DFT results

formula, space group, system, method, result
CoGe, Pnma, -3% biaxial strain in the (010) plane, DFT-PBEsol, min. optical phonon freq. at Γ (imag. as negative) 104.0 1/cm
RbKO₂, C2/c, -, DFT-PBEsol, min. optical phonon freq. at Γ (imag. as negative) 65.51 1/cm
Pt₂CuB, P3̄m1, -, DFT-r2SCAN, min. optical phonon freq. at Γ (imag. as negative) 125.5 1/cm
Li3NbO4, I-42m, -, DFT-PBEsol, min. optical phonon freq. at Γ (imag. as negative) 245.2 1/cm; average high-frequency dielectric constant 3.234; long-wavelength refractive index n∞ averaged over polarisation directions 1.798; birefringence Δn (ne − no) -0.013
HfMo₃N₂, P4mm, -, DFT-HSE06, min. optical phonon freq. at Γ (imag. as negative) 120.3 1/cm
MoNi₅, Cmmm, -, EAM (force field), min. optical phonon freq. at Γ (imag. as negative) 164.6 1/cm
La2Pt4ZnAg3, C222, +1% biaxial strain in the (100) plane, DFT-r2SCAN, min. optical phonon freq. at Γ (imag. as negative) 40.53 1/cm
Mg₂Pt₆C, Fm3̄m, -, DFT-PBEsol, min. optical phonon freq. at Γ (imag. as negative) 73.78 1/cm